DFT results

According to anisotropic Eliashberg theory in r2SCAN, La2PdCu3 (space group Imm2, #44) (spin-orbit: if heavy) has a r2SCAN superconducting critical temperature from the anisotropic Eliashberg equations with any spin–orbit coupling (SOC) correction applied of 1.5 K.

According to anisotropic Eliashberg theory in r2SCAN, WC-type VN (space group P-6m2) has a r2SCAN superconducting critical temperature from the anisotropic Eliashberg equations with any spin–orbit coupling (SOC) correction applied of 0.0 K.

According to anisotropic Eliashberg theory in r2SCAN, Ti2Nb7Ag3Cd4 (space group P4/mmm, #123) (spin-orbit: if heavy) has a r2SCAN superconducting critical temperature from the anisotropic Eliashberg equations with any spin–orbit coupling (SOC) correction applied of 12.4 K.